First-principles data

## Ta6CN5 [P2/m]
DFT-PBEsol results
unit cell volume: 126.8 Å³
number of atoms in the cell: 12
volume per atom: 10.56 Å³

## Ge1 Pd8 Te2 [R3c]
DFT-r2SCAN results
unit cell volume (hexagonal axes, Z = 12): 2167 Å³

## BaMn2Sb2 [I4/mmm]
B3LYP results
unit cell volume (Z = 2): 302.7 Å³

## indium aluminum tungsten oxide (InAlWO6) [P-31c]
BEEF-vdW results
unit cell volume: 206.0 Å³
number of formula units Z: 2

## GaPOSeS2 [P1]
DFT (LDA) results
unit cell volume (6 atoms): 121.7 Å³

## aluminum tantalum sulfide (AlTaS4) [P2/m]
r2SCAN+D3(BJ) results
unit cell volume (Z = 1): 121.2 Å³

## Fe1 Li2 P2 Te6 [P312]
PET-OMat-S (machine-learned potential) results
unit cell volume (11 atoms): 293.6 Å³

## Ru-Ir-Co compound Ru5Ir6Co [Immm]
DFT-PBEsol results
unit cell volume (24 atoms): 322.9 Å³

## Cl1 O1 V1 [Pmmn]
r2SCAN+rVV10 results
unit cell volume: 97.44 Å³
number of formula units Z: 2
volume per atom: 16.24 Å³

## B4 C2 V5 [Cmmm]
DFT-PBE results
unit cell volume (Z = 2): 186.6 Å³

## indium scandium aluminum oxide (InSc2AlO6) [R3]
DFT-PBEsol results
unit cell volume (hexagonal axes, 30 atoms): 329.9 Å³

## rubidium magnesium bromide (Rb2MgBr4) [I4/mmm]
DFT-r2SCAN results
unit cell volume (14 atoms): 481.6 Å³

## Mo2S3 [P21/m]
DFT-r2SCAN results
unit cell volume: 167.0 Å³
number of atoms in the cell: 10

## Bi2 Pb2 S6 Sr3 Te2 [P-3m1]
r2SCAN+rVV10 results
unit cell volume: 428.6 Å³
number of formula units Z: 1

## tantalum germanide (TaGe) [P6_3/mmc]
PET-OMAD-S (machine-learned potential) results
unit cell volume (Z = 2): 85.29 Å³
volume per atom: 21.32 Å³

## rock-salt SnTe [Fm-3m]
SevenNet-0 (machine-learned potential) results
unit cell volume: 263.3 Å³
number of formula units Z: 4